DFT results

Calculations on SrAu$_3$Ge (space group I4mm, no. 107) with r2SCAN meta-GGA yield a ⟨q$_{Bader}$⟩(Sr) of 1.50 e, a ⟨q$_{Bader}$⟩(Au) of -0.60 e and a ⟨q$_{Bader}$⟩(Ge) of 0.31 e.

Calculations on Ba$_3$Ag$_2$Zn$_2$Sb$_4$ (space group P-3m1, no. 164) with r2SCAN+rVV10 yield a ⟨q$_{Bader}$⟩(Ba) of 1.32 e, a ⟨q$_{Bader}$⟩(Ag) of -0.37 e, a ⟨q$_{Bader}$⟩(Zn) of 0.34 e and a ⟨q$_{Bader}$⟩(Sb) of -0.97 e.

With r2SCAN meta-GGA, we obtain for BaNi$_2$SnSb (space group P4/nmm, no. 129) a ⟨q$_{Bader}$⟩(Ba) of 1.22 e, a ⟨q$_{Bader}$⟩(Ni) of -0.36 e, a ⟨q$_{Bader}$⟩(Sn) of -0.05 e and a ⟨q$_{Bader}$⟩(Sb) of -0.46 e.

Calculations on CaSn$_2$Sb$_2$ (space group Cmcm, no. 63) with r2SCAN+rVV10 yield a ⟨q$_{Bader}$⟩(Ca) of 1.38 e, a ⟨q$_{Bader}$⟩(Sn) of 0.06 e and a ⟨q$_{Bader}$⟩(Sb) of -0.75 e.

Calculations on MnNb3O8 (space group Cm) with r2SCAN+U yield a ⟨q$_{Bader}$⟩(Mn) of 1.58 e, a ⟨q$_{Bader}$⟩(Nb) of 2.75 e and a ⟨q$_{Bader}$⟩(O) of -1.23 e.

Calculations on Ho2Re3Si5 (space group P4/mnc) with r2SCAN meta-GGA yield a ⟨q$_{Bader}$⟩(Ho) of 1.60 e, a ⟨q$_{Bader}$⟩(Re) of -0.84 e and a ⟨q$_{Bader}$⟩(Si) of -0.14 e.

With r2SCAN+rVV10, we obtain for Ba$_2$BiUS$_6$ (space group C2/m, no. 12) a ⟨q$_{Bader}$⟩(Ba) of 1.54 e, a ⟨q$_{Bader}$⟩(Bi) of 1.45 e, a ⟨q$_{Bader}$⟩(U) of 2.14 e and a ⟨q$_{Bader}$⟩(S) of -1.11 e.

Calculations on YCu$_3$S$_3$ (space group P-31m, no. 162) with r2SCAN meta-GGA yield a ⟨q$_{Bader}$⟩(Y) of 1.93 e, a ⟨q$_{Bader}$⟩(Cu) of 0.48 e and a ⟨q$_{Bader}$⟩(S) of -1.12 e.

Calculations on Cs$_2$LiLuAs$_2$ (space group Ibam, no. 72) with r2SCAN+rVV10 yield a ⟨q$_{Bader}$⟩(Cs) of 0.69 e, a ⟨q$_{Bader}$⟩(Li) of 0.88 e, a ⟨q$_{Bader}$⟩(Lu) of 1.64 e and a ⟨q$_{Bader}$⟩(As) of -1.94 e.

With r2SCAN+rVV10, we obtain for C$_7$H$_7$IN$_2$O (space group C2/c, no. 15) a ⟨q$_{Bader}$⟩(C) of 0.17 e, a ⟨q$_{Bader}$⟩(H) of 0.24 e, a ⟨q$_{Bader}$⟩(O) of -1.25 e, a ⟨q$_{Bader}$⟩(N) of -0.85 e and a ⟨q$_{Bader}$⟩(I) of 0.11 e.

Calculations on Sc$_3$ZnC$_2$ (space group P6$_3$/mmc, no. 194) with r2SCAN meta-GGA yield a ⟨q$_{Bader}$⟩(Sc) of 1.67 e, a ⟨q$_{Bader}$⟩(Zn) of -0.72 e and a ⟨q$_{Bader}$⟩(C) of -2.14 e.

Calculations on TlFeBr$_4$ (space group Pnna, no. 52) with r2SCAN+U+rVV10 yield a ⟨q$_{Bader}$⟩(Tl) of 0.73 e, a ⟨q$_{Bader}$⟩(Fe) of 1.42 e and a ⟨q$_{Bader}$⟩(Br) of -0.54 e.